| crystal | symmetry | case | functional | remark | result |
|---|---|---|---|---|---|
| Al1 O3 Si1 | P-31m | - | ensemble Monte Carlo (on r2SCAN's valleys corrected by HSE06) | still rising where the simulation ends | maximum drift velocity of electrons 1.06 10⁷ cm/s |
| Ag3 As2 K3 | R-3m | bands: hse06, direction: fastest, kelvin: 300, field: 100, length: 50, screening: 0 | ensemble Monte Carlo (on r2SCAN's valleys corrected by HSE06, with an input set by hand) | with an input chosen by hand | maximum drift velocity of electrons 0.35 10⁷ cm/s; field at which electrons reach 90% of their maximum velocity 1.5 kV/cm; fall of the electrons' velocity between the field of its maximum and twice that field 7 %; drift velocity of electrons at 100 kV/cm 0.22 10⁷ cm/s; mean energy of electrons at 100 kV/cm 0.698 eV; mean velocity of electrons over their first 50 nm at 100 kV/cm 1.41 10⁷ cm/s |